Simulation summary

We ran PBEsol+DMFT on Al1 Fe1 Ir1 Ta1 [F-43m] and found that its electronic heat capacity coefficient γ is 39.192 mJ/(mol K²). When Al6 Co1 Ir1 [Cm] is calculated with PBEsol+DMFT, the electronic heat capacity coefficient γ is 28.864 mJ/(mol K²). When the (10-10) surface of Nb2CoNi3 [P63/mmc] (4.1 Å film) is calculated with PBEsol+DMFT, the electronic heat capacity coefficient γ is 33.078 mJ/(mol K²). We ran PBEsol+DMFT on Fe1 Ge2 Rh1 Sr2 [P-4m2] and found that its electronic heat capacity coefficient γ is 12.906 mJ/(mol K²). We ran PBEsol+DMFT on Co2 Fe1 Hf3 [P4/mmm] and found that its electronic heat capacity coefficient γ is 20.082 mJ/(mol K²). When Al1 Ir1 Li1 Nb1(110) [F-43m] (4.3 Å film) is calculated with PBEsol+DMFT, the electronic heat capacity coefficient γ is 11.540 mJ/(mol K²). When Ni4PdAg3 [Fmmm] is calculated with PBEsol+DMFT, the electronic heat capacity coefficient γ is 134.88 mJ/(mol K²). We ran PBEsol+DMFT on Ag2 Au1 Ni1 [R3m] and found that its electronic heat capacity coefficient γ is 11.924 mJ/(mol K²).